Ni₄ZrGe₂ in #136 | DFT-r2SCAN | Zr 4d partial density of states at the Fermi level per eV per Zr atom: 0.92 | Ni 3d partial density of states at the Fermi level per eV per Ni atom: 0.80 | Ge 4s partial density of states at the Fermi level per eV per Ge atom: 0.025 | Ge 4p partial density of states at the Fermi level per eV per Ge atom: 0.38
V2WAl in P4/mmm | DFT-r2SCAN | electric field gradient Vzz at V: -4.43 ×10²¹ V/m² | EFG asymmetry parameter η at the V site: 0.08 | abs(CQ) for V: 5.57 MHz | highest zero-field quadrupole resonance frequency of the V nuclei: 1.19 MHz | electric field gradient Vzz at W: -10.1 ×10²¹ V/m² | EFG asymmetry parameter η at the W site: 0.00
InHCl in #139 | DFT-HSE06 | calculated bandgap energy: 3.47 eV
Mg₂RbCsCl₆ in #225 | PET-OMAD-S (machine-learned potential) | G_VRH: 21.22 GPa | Hill Young's modulus EH: 52.89 GPa | frequency of the highest optical mode at Γ in the computed cell: 281.2 cm^-1 | ΔH_mix relative to RbMgCl₃ (Pm3̄m) and CsMgCl₃ (Pm3̄m): 0.889 meV/atom | isotropic Poisson ratio (VRH): 0.246 | polycrystalline longitudinal sound velocity: 4.449 km s⁻¹